Interstitial Co in chalcopyrite CdGeAs2 (space group I-42d) was studied in the study of a defect (r²SCAN, against HSE06's band edges), where its energy of formation of the defect with the Fermi energy at the gap centre, in the growth limit that favours it equals 2.04 eV and its interstitial formation energy at mid-gap (elemental reference) equals 1.58 eV.